Computed values

r2SCAN+rVV10 run on Ba3SiO [Pnma, orthorhombic] finished: DOS effective mass md* of the conduction band = 0.51 m_e, 300 K effective density of conduction-band states NC = 9.2e+18 per cm³, energy separation between the two lowest conduction bands = 0.10 eV, effective hole mass = 0.69 m_e, valence-band density-of-states effective mass = 2.1 m_e, effective DOS Nv (T = 300 K) = 7.9e+19 per cm³
r2SCAN run on LiScS2 [R-3m, rhombohedral] finished: DOS effective mass md* of the conduction band = 1.6 m_e, 300 K effective density of conduction-band states NC = 5.2e+19 per cm³, energy separation between the two lowest conduction bands = 1.88 eV, effective hole mass = 0.78 m_e, valence-band density-of-states effective mass = 2.1 m_e, effective DOS Nv (T = 300 K) = 7.5e+19 per cm³
r2SCAN+rVV10 run on Rb2AgBr3Cl [Amm2] finished: DOS effective mass md* of the conduction band = 6.6 m_e, 300 K effective density of conduction-band states NC = 4.3e+20 per cm³, energy separation to the next conduction band of the same spin = 2.92 eV, effective hole mass = 2.6 m_e, valence-band density-of-states effective mass = 7.0 m_e, effective DOS Nv (T = 300 K) = 4.6e+20 per cm³
r2SCAN run on Ba2ScTaS6 [P21/c, monoclinic] finished: DOS effective mass md* of the conduction band = 1.3 m_e, 300 K effective density of conduction-band states NC = 3.5e+19 per cm³, energy separation between the two lowest conduction bands = 0.00 eV, effective hole mass = 1.7 m_e, valence-band density-of-states effective mass = 4.5 m_e, effective DOS Nv (T = 300 K) = 2.4e+20 per cm³
r2SCAN+rVV10 run on CsNdSnS4 [P21/m] finished: DOS effective mass md* of the conduction band = 1.7 m_e, 300 K effective density of conduction-band states NC = 5.3e+19 per cm³, energy separation between the two lowest conduction bands = 0.32 eV, effective hole mass = 1.1 m_e, valence-band density-of-states effective mass = 3.1 m_e, effective DOS Nv (T = 300 K) = 1.4e+20 per cm³
r2SCAN+rVV10 run on Ra2OBrF [P3m1, trigonal] finished: DOS effective mass md* of the conduction band = 0.35 m_e, 300 K effective density of conduction-band states NC = 5.3e+18 per cm³, energy separation between the two lowest conduction bands = 1.65 eV, effective hole mass = 7.8 m_e, valence-band density-of-states effective mass = 18 m_e, effective DOS Nv (T = 300 K) = 1.9e+21 per cm³
r2SCAN+U run on Mg2MnTaO6 [P1, triclinic] finished: DOS effective mass md* of the conduction band = 1.3 m_e, 300 K effective density of conduction-band states NC = 3.8e+19 per cm³, energy separation to the next conduction band of the same spin = 2.75 eV, spin splitting between the conduction band edges = 1.88 eV, effective hole mass = 2.0 m_e, valence-band density-of-states effective mass = 1.5 m_e